Calculations on a substitutional lanthanum impurity at the calcium site in Ba2CaC6O6N6 in R-3, #148 with r2SCAN with HSE06 band edges (remark: further charges may be stable) yield a ZPL energy for hole capture by the -1 charge state of 4.91 eV, a Franck–Condon shift for hole capture at charge -1 of 1.37 eV, a ⟨ħω⟩ (h⁺ capture, initial q = -1) of 97 meV, a crossing-point barrier for nonradiative multiphonon hole capture by the center in charge state -1 of 2.29 eV, a PL band maximum ħω_max for radiative capture of a VBM hole in charge state -1 of 3.54 eV and a PL FWHM (300 K, hole capture, initial charge -1) of 0.88 eV.
Calculations on the (0001) surface of Cu3As in P63/mmc with r2SCAN+rVV10 yield a surface energy σ of 1.11 J/m^2.
With DFT-r2SCAN, we obtain for Rb3Mg2H7 in I4/mmm a hull distance of 4 meV per atom, a cohesive energy per atom of 2.16 eV/atom and a ρ of 2.73 g/cm³.
Calculations on USb2O6 in C2/m, #12 with r2SCAN+rVV10 yield an electron effective mass along b of 5.4 m_0.
With r2SCAN+rVV10, we obtain for VO3H in P21/m a valence-band density-of-states effective mass of 11 m_0, an effective valence band density of states (300 K) of 9.3e+20 per cm³ and an energy separation between the two highest valence bands of 0.00 eV.
With HSE06 + SOC, we obtain for electrons in the conduction band of RhSn in P2_13, #198 a peak relaxation-time-normalized power factor at 300 K of 1.8 ×10¹⁰ W/(m K² s), a peak relaxation-time-normalized power factor at 600 K of 2.6 ×10¹⁰ W/(m K² s) and a peak relaxation-time-normalized power factor at 900 K of 3.1 ×10¹⁰ W/(m K² s).
Calculations on a vacancy of Ca next to a vacancy of Ca in CaF2 in Fm-3m with PBE0 (remark: the host may rearrange around v_Ca–v_Ca(-2); v_Ca–v_Ca(-3) may not be converged) yield an ε(−2/−3) − Ev of 3.94 eV.
Calculations on Er3O2F5 in Pnma, #62 (at 300 K) with DFT-r2SCAN yield a phonon frequency below which 50% of the heat is carried of 54 cm^-1 and a phonon frequency below which 90% of the heat is carried of 156 cm^-1.